Computed values

Ag12Mg5PdSi6Se24 (C2) was studied in HSEsol, where its cell volume (Z = 2) equals 2334 Å³.

TaSbO5 (Amm2) was studied in SevenNet-l3i5 (machine-learned potential), where its cell volume equals 198.0 Å³ and its number of formula units Z equals 2.

Within B3LYP, PbTe3Tl4 (I4/mcm) is found to have a cell volume of 1182 Å³ and a number of atoms in the cell of 32.

S2Se2Sn7Te3 (C2/m) was studied in PBEsol, where its cell volume equals 769.6 Å³, its number of formula units Z equals 2 and its volume per atom equals 27.49 Å³.

Within r2SCAN, In7O12Y (R3) is found to have a cell volume (hexagonal axes) of 778.8 Å³ and a number of atoms in the cell of 60.

GeO8Sn2Ti (P-1) was studied in PBEsol, where its cell volume (Z = 1) equals 132.3 Å³.

Within PET-MAD-S 1.6 (machine-learned potential), tungsten digermanide (I4/mmm) is found to have a cell volume (Z = 2) of 90.18 Å³.

Within r²SCAN+rVV10, K2P2Pd (Cmcm) is found to have a cell volume (20 atoms) of 514.0 Å³ and a volume per atom of 25.70 Å³.